[DFT (r2SCAN)] SrPdTeO6 (space group P312), at T = 300 K: phonon frequency at which cumulative κ_lat reaches 50% of the total = 77 1/cm, phonon frequency at which cumulative κ_lat reaches 90% of the total = 210 1/cm
[r2SCAN+U] AlVW2O8 (space group P2/c), at 600 K: phonon frequency at which cumulative κ_lat reaches 50% of the total = 69 1/cm, phonon frequency at which cumulative κ_lat reaches 90% of the total = 242 1/cm
[r2SCAN+U] La3MoO6 (space group R-3), at T = 300 K: phonon frequency at which cumulative κ_lat reaches 50% of the total = 45 1/cm, phonon frequency at which cumulative κ_lat reaches 90% of the total = 121 1/cm
[r2SCAN+rVV10] Ba2AgAs (space group Fm-3m), at 300 K: phonon frequency at which cumulative κ_lat reaches 50% of the total = 44 1/cm, phonon frequency at which cumulative κ_lat reaches 90% of the total = 90 1/cm
[DFT (r2SCAN)] Rb2CaCd2O4 (space group C2/m), at T = 300 K: phonon frequency at which cumulative κ_lat reaches 50% of the total = 46 1/cm, phonon frequency at which cumulative κ_lat reaches 90% of the total = 177 1/cm
[DFT (r2SCAN)] GaRhF6 (space group R-3), at 300 K: phonon frequency at which cumulative κ_lat reaches 50% of the total = 76 1/cm, phonon frequency at which cumulative κ_lat reaches 90% of the total = 164 1/cm
[DFT (r2SCAN)] GdVO4 (space group I41/amd), at 300 K: phonon frequency at which cumulative κ_lat reaches 50% of the total = 62 1/cm, phonon frequency at which cumulative κ_lat reaches 90% of the total = 163 1/cm
[DFT (r2SCAN)] Ba3Ge6O12N2 (space group P-3), at T = 600 K: phonon frequency at which cumulative κ_lat reaches 50% of the total = 41 1/cm, phonon frequency at which cumulative κ_lat reaches 90% of the total = 294 1/cm